DFT results

Sr2Mg3Rh2 [C2/m] by r2SCAN => unscreened plasma frequency 3.75 eV, rms Fermi velocity ⟨v_F²⟩^(1/2) 4.90 ×10⁵ m/s, ρλ 18.3 ×10⁻¹⁶ Ω m², lowest plasma frequency ω_p 3.33 eV, maximum plasma energy ħω_p 3.96 eV, resistivity × MFP along the best axis 15.4 ×10⁻¹⁶ Ω m²
CrNi9Sb2 [P4/mmm] by r2SCAN => mean net atomic charge of Cr from Bader analysis 0.85 e, mean net atomic charge of Ni from Bader analysis -0.17 e, mean net atomic charge of Sb from Bader analysis 0.32 e
C28H28N2O4 [P-1] by r2SCAN+rVV10 => 2p-projected electron count per N site in the occupied bands 3.2, occupied N 2p band centre relative to the VBM -4.68 eV
AuInSn [F-43m] by r2SCAN => λ_e-ph 0.468, electron mean free path λ (300 K) 11.14 nm